DFT results

Q: What does r2SCAN meta-GGA give for V2W (space group Fd-3m)?
A: The elastic constant (C11) is 392 GPa, the elastic constant (C12) is 177 GPa and the elastic constant (C44) is 97.3 GPa.

Q: What does r2SCAN meta-GGA give for FePd4 (space group I4/m)?
A: The elastic constant (C11) is 242 GPa, the elastic constant (C12) is 142 GPa, the elastic constant (C13) is 168 GPa, the elastic constant (C33) is 219 GPa, the elastic constant (C44) is 84.8 GPa and the elastic constant (C66) is 65.8 GPa.

Q: What does r2SCAN meta-GGA give for Zr4BiAsP2 (space group P-6m2, No. 187)?
A: The elastic constant (C11) is 193 GPa, the elastic constant (C12) is 77.8 GPa, the elastic constant (C13) is 90.2 GPa, the elastic constant (C33) is 212 GPa and the elastic constant (C44) is 110 GPa.

Task: estimate the r2SCAN+rVV10 result for BaCu2SnSe3S (space group P1, No. 1).
Answer: elastic constant (C24) 1.7 GPa, elastic constant (C25) 6.7 GPa, elastic constant (C26) 10.1 GPa, elastic constant (C34) -1.0 GPa, elastic constant (C35) 10.2 GPa and elastic constant (C36) 1.4 GPa